DFT results

SevenNet-0 (machine-learned potential) run on Co2FePb (#225) finished: atomic volume = 14.0 Å³/atom
r2SCAN meta-GGA run on RbAg2ReCl8 (P-1) finished: mean combined spin moment of each Re atom and the polarization it induces = 1.98 Bohr magnetons
r2SCAN meta-GGA run on MgPt5Si (P4/mmm) finished: magnetic moment per atom = 0.00 μB/atom
r2SCAN meta-GGA run on Ga3InZn3 (#194) finished: volume-normalized absorption cross section of a small nanosphere in water (400–700 nm) = 4.1 μm²/μm³, volume-normalized absorption cross section of a small nanosphere in water (700–1350 nm) = 1.3 μm²/μm³